compound  space group  method  result
YLu$_{2}$Sc$_{3}$Pd$_{6}$  Immm, No. 71  r²SCAN  unit cell volume 460.4 Å³; number of atoms in the cell 24; volume per atom 19.18 Å³
ScSiSe  P4/nmm, No. 129  r²SCAN+rVV10  unit cell volume 111.6 Å³; number of formula units Z 2
(SOF$_{3}$)(AsF$_{6}$)  Pnma, No. 62  r²SCAN+rVV10  unit cell volume 632.6 Å³; number of atoms in the cell 48
InAl3Sb4  R3m  r²SCAN  unit cell volume (hexagonal axes, 24 atoms) 741.4 Å³; volume per atom 30.89 Å³
Mg2SnZnO4  P4/mmm  GGA-PBEsol  unit cell volume 92.76 Å³; number of atoms in the cell 8
BAl$_{4}$As$_{4}$Sb  I$\bar{4}$m2, No. 119  LDA  unit cell volume (Z = 2) 429.9 Å³
PdAuAl$_{2}$  C2/m, No. 12  PET-MAD-S 1.6 (machine-learned potential)  unit cell volume (Z = 4) 257.0 Å³; volume per atom 16.06 Å³
Mg2SrBr6  P-62m  PET-MAD-S 1.6 (machine-learned potential)  unit cell volume (Z = 1) 245.9 Å³